Simulation summary

r²SCAN+rVV10 gives C10H9BrCuNS (space group P-1) a unit-cell volume of 510.6 Å³ and a number of atoms in the cell of 46.
r²SCAN predicts that Mn3WB4 (space group Pm) has a unit-cell volume (8 atoms) of 72.48 Å³.
r²SCAN+rVV10 predicts that AuKSe2 (space group P4/mbm) has a unit-cell volume of 215.0 Å³, a number of atoms in the cell of 8 and a volume per atom of 26.87 Å³.
GGA-PBE predicts that Zn7HgS6Se2 (space group Cm) has a unit-cell volume of 696.6 Å³ and a number of atoms in the cell of 32.
AM05 predicts that Ga3MgCa2 (space group R-3m) has a unit-cell volume (hexagonal axes) of 387.6 Å³ and a number of formula units Z of 3.
rSCAN gives rocksalt VC (space group Fm-3m) a unit-cell volume of 71.35 Å³ and a number of formula units Z of 4.
r²SCAN+rVV10 predicts that Cu7Cs (space group P-3m1) has a unit-cell volume (32 atoms) of 709.1 Å³ and a volume per atom of 22.16 Å³.
GGA-PBE gives Ga2SbP (space group P-4m2) a unit-cell volume of 101.5 Å³, a number of formula units Z of 1 and a volume per atom of 25.37 Å³.
GGA-PBEsol predicts that Ti2ZrBa3O9 (space group P4mm) has a unit-cell volume of 200.1 Å³, a number of formula units Z of 1 and a volume per atom of 13.34 Å³.
r²SCAN gives AlRu5Y2Si2 (space group P4/mbm) a unit-cell volume of 315.2 Å³, a number of atoms in the cell of 20 and a volume per atom of 15.76 Å³.
r²SCAN+U predicts that Bi3YO6 (space group P-1) has a unit-cell volume of 496.8 Å³ and a number of formula units Z of 3.
vdW-DF-cx predicts that MoVCl6 (space group P-31m) has a unit-cell volume of 189.2 Å³ and a number of formula units Z of 1.
r²SCAN predicts that BiFeSrPbO6 (space group F-43m) (remark: not the ground state; doubtful) has a unit-cell volume (Z = 4) of 538.1 Å³.
GFN1-xTB (tight binding) gives lonsdaleite-type Sn a unit-cell volume (4 atoms) of 138.1 Å³ and a volume per atom of 34.53 Å³.
PET-OMAD-S (machine-learned potential) gives NaMgTeI (space group P3m1) a unit-cell volume of 132.4 Å³ and a number of formula units Z of 1.
r²SCAN predicts that Na2NpSnO6 (space group P21/c) has a unit-cell volume (Z = 2) of 254.0 Å³.